Computed values

## nickel monoselenide (NiSe), thin film exposing the (110) face, about 9 Å thick, with S for the outermost Se
PBEsol+DMFT results
Sommerfeld coefficient: 15.562 mJ/(mol K²)

## Co4PdNi intermetallic (space group No. 38)
PBEsol+DMFT results
Sommerfeld coefficient: 115.86 mJ/(mol K²)

## NbSSe (space group No. 156)
PBEsol+DMFT results
Sommerfeld coefficient: 8.598 mJ/(mol K²)

## WPdPt (space group Cmcm), +2.4% biaxial strain in the (100) plane
PBEsol+DMFT results
Sommerfeld coefficient: 4.572 mJ/(mol K²)